DFT results

At the r²SCAN level, Eu2InSbO7 (Imma, #74) shows a mean Bader charge (Eu) of 2.10 e, a mean Bader charge (In) of 1.99 e, a mean Bader charge (Sb) of 3.07 e and a mean Bader charge (O) of -1.32 e.
According to r²SCAN, Li2TlIO6 (R3, #146) has a mean Bader charge (Li) of 0.90 e, a mean Bader charge (Tl) of 1.73 e, a mean Bader charge (I) of 3.63 e and a mean Bader charge (O) of -1.20 e.
According to r2SCAN+rVV10, NaLiYCl5 (C2/c) has a mean Bader charge (Na) of 0.91 e, a mean Bader charge (Li) of 0.90 e, a mean Bader charge (Y) of 2.20 e and a mean Bader charge (Cl) of -0.80 e.
According to r²SCAN, Ni12SiSb3 (P4/mmm, #123) has a mean Bader charge (Ni) of -0.12 e, a mean Bader charge (Si) of 0.40 e and a mean Bader charge (Sb) of 0.33 e.
At the r²SCAN level, Ta3NiB7 (Cmcm) shows a mean Bader charge (Ta) of 1.58 e, a mean Bader charge (Ni) of 0.19 e and a mean Bader charge (B) of -0.70 e.
At the r²SCAN level, ZrAgZn14 (Amm2, #38) shows a mean Bader charge (Zr) of 1.30 e, a mean Bader charge (Ag) of -0.43 e and a mean Bader charge (Zn) of -0.06 e.
At the r²SCAN level, Au5InGa (P4/mmm, #123) shows a mean Bader charge (Au) of -0.33 e, a mean Bader charge (In) of 0.88 e and a mean Bader charge (Ga) of 0.78 e.
At the r²SCAN level, K2SiH5F (I4mm, #107) shows a mean Bader charge (K) of 0.85 e, a mean Bader charge (Si) of 2.92 e, a mean Bader charge (H) of -0.74 e and a mean Bader charge (F) of -0.91 e.
At the r²SCAN level, Sc3Pd4In4 (Immm, #71) shows a mean Bader charge (Sc) of 1.58 e, a mean Bader charge (Pd) of -1.28 e and a mean Bader charge (In) of 0.09 e.
According to r²SCAN, Y3Ru2Al9 (Immm, #71) has a mean Bader charge (Y) of 1.54 e, a mean Bader charge (Ru) of -3.02 e and a mean Bader charge (Al) of 0.16 e.
According to r²SCAN, Pr(SO4)(OH) (P21/c, #14) has a mean Bader charge (Pr) of 2.37 e, a mean Bader charge (H) of 0.59 e, a mean Bader charge (S) of 4.11 e and a mean Bader charge (O) of -1.42 e.
At the r2SCAN+rVV10 level, KLa4Te5 (Immm) shows a mean Bader charge (K) of 0.75 e, a mean Bader charge (La) of 1.57 e and a mean Bader charge (Te) of -1.41 e.
At the r²SCAN level, HfZn2 (P-62m, #189) shows a mean Bader charge (Hf) of 1.40 e and a mean Bader charge (Zn) of -0.70 e.
According to r²SCAN, Ba6Rh2S (R-3, #148) has a mean Bader charge (Ba) of 0.91 e, a mean Bader charge (Rh) of -1.81 e and a mean Bader charge (S) of -1.52 e.
At the r2SCAN+rVV10 level, Rb2Te3 (Immm, #71) shows a mean Bader charge (Rb) of 0.78 e and a mean Bader charge (Te) of -0.52 e.
At the r²SCAN level, Mg3In3Sn2 (Pmmm, #47) shows a mean Bader charge (Mg) of 1.44 e, a mean Bader charge (In) of -0.62 e and a mean Bader charge (Sn) of -1.22 e.
At the r²SCAN level, YHf2Cu4Si4 (Immm, #71) shows a mean Bader charge (Y) of 1.59 e, a mean Bader charge (Hf) of 1.59 e, a mean Bader charge (Cu) of -0.37 e and a mean Bader charge (Si) of -0.82 e.
According to r2SCAN+rVV10, RbSiHSe3 (C2/m, #12) has a mean Bader charge (Rb) of 0.84 e, a mean Bader charge (Si) of 2.25 e, a mean Bader charge (H) of 0.12 e and a mean Bader charge (Se) of -1.07 e.
At the r²SCAN level, Mg4NiCu3 (P4/mmm, #123) shows a mean Bader charge (Mg) of 1.56 e, a mean Bader charge (Ni) of -1.73 e and a mean Bader charge (Cu) of -1.50 e.
At the r²SCAN level, VNi2Pd6 (C2/m, #12) shows a mean Bader charge (V) of 1.27 e, a mean Bader charge (Ni) of 0.15 e and a mean Bader charge (Pd) of -0.26 e.
At the r²SCAN level, LaYRhGa (Amm2, #38) shows a mean Bader charge (La) of 1.19 e, a mean Bader charge (Y) of 1.55 e, a mean Bader charge (Rh) of -1.59 e and a mean Bader charge (Ga) of -1.16 e.
At the r2SCAN+rVV10 level, C32H30N4O4 (P-1, #2) shows a mean Bader charge (C) of 0.21 e, a mean Bader charge (H) of 0.10 e, a mean Bader charge (O) of -1.14 e and a mean Bader charge (N) of -1.31 e.
At the r²SCAN level, RbInP2O7 (P21/c, #14) shows a mean Bader charge (Rb) of 0.90 e, a mean Bader charge (In) of 2.16 e, a mean Bader charge (P) of 3.88 e and a mean Bader charge (O) of -1.55 e.
According to r²SCAN, BaRhZn2Ga (P4/mmm, #123) has a mean Bader charge (Ba) of 1.23 e, a mean Bader charge (Rh) of -1.15 e, a mean Bader charge (Zn) of -0.03 e and a mean Bader charge (Ga) of -0.02 e.
At the r²SCAN level, Mg8NiIn5 (I-4) shows a mean Bader charge (Mg) of 1.41 e, a mean Bader charge (Ni) of -4.06 e and a mean Bader charge (In) of -1.44 e.
According to r²SCAN, Ta11W (Cmmm, #65) has a mean Bader charge (Ta) of 0.09 e and a mean Bader charge (W) of -0.94 e.
At the r²SCAN level, K2MnRh2S6 (C2/m, #12) shows a mean Bader charge (K) of 0.82 e, a mean Bader charge (Mn) of 1.36 e, a mean Bader charge (Rh) of 0.63 e and a mean Bader charge (S) of -0.71 e.
At the r2SCAN+U level, Ca3YV4O12 (Pm) shows a mean Bader charge (Ca) of 1.60 e, a mean Bader charge (Y) of 2.24 e, a mean Bader charge (V) of 2.14 e and a mean Bader charge (O) of -1.30 e.
At the r²SCAN level, Ti2PdN (Cmcm, #63) shows a mean Bader charge (Ti) of 1.51 e, a mean Bader charge (Pd) of -1.10 e and a mean Bader charge (N) of -1.91 e.
According to r²SCAN, Pd7BiSb2 (I4/mmm, #139) has a mean Bader charge (Pd) of -0.25 e, a mean Bader charge (Bi) of 0.59 e and a mean Bader charge (Sb) of 0.58 e.
At the r²SCAN level, Cr2Mn4Ga3N3 (C2/c, #15) shows a mean Bader charge (Cr) of 1.11 e, a mean Bader charge (Mn) of 0.97 e, a mean Bader charge (Ga) of -0.43 e and a mean Bader charge (N) of -1.60 e.
According to r²SCAN, Mg4MnSe5 (C2/m, #12) has a mean Bader charge (Mg) of 1.69 e, a mean Bader charge (Mn) of 1.22 e and a mean Bader charge (Se) of -1.59 e.